## Rh₈MgY₂Li in #115
linear response in r²SCAN results
total EPC strength: 0.94

## Sr₂Ge₂Bi in #65
linear response in PBEsol results
total EPC strength: 0.60

## BiTh₂LaSb₂ in #164
linear response in PBEsol results
total EPC strength: 0.26

## Ir₂BaBP in #129
linear response in r²SCAN results
total EPC strength: 0.64

## BeZrB in #187
linear response in PBEsol results
total EPC strength: 0.39

## Nb₄BAs₃ in #160
linear response in PBEsol results
total EPC strength: 0.31

## Ti₂PH₂ in #164
linear response in PBEsol results
total EPC strength: 0.30

## Sn₃PdBa in #107
linear response in r²SCAN results
total EPC strength: 0.36